{"compound": "Pt(111)/YF₃(111) (β-YF3 structure)", "method": "r2SCAN+rVV10", "spacing [Å]": 2.12}
{"compound": "TiAl(101)/Ga₂O₃(100) (β-gallia structure)", "method": "r2SCAN+rVV10", "spacing [Å]": 1.69}
{"compound": "Zn(0001)/Sr-terminated SrHfO₃(101) (orthorhombic perovskite structure)", "method": "r2SCAN+rVV10", "spacing [Å]": 2.66}
{"compound": "Ir(001)/V₂O₅(001) (shcherbinaite structure)", "method": "r2SCAN+rVV10", "spacing [Å]": 1.63}